DFT results

Hf2PdGe2 in C2/m, no. 12 | DFT-r2SCAN | density of states at the Fermi energy including spin-orbit interaction 0.44 per eV per atom
Bi2CuMnS5 in Cmc21, no. 36 | DFT-r2SCAN | density of states at the Fermi energy including spin-orbit interaction 0.26 per eV per atom
PdPtGa in Pnma | DFT-r2SCAN | density of states at the Fermi energy including spin-orbit interaction 0.36 per eV per atom
Ti2AuSn in I4/mmm, no. 139 | DFT-r2SCAN | density of states at the Fermi energy including spin-orbit interaction 0.25 per eV per atom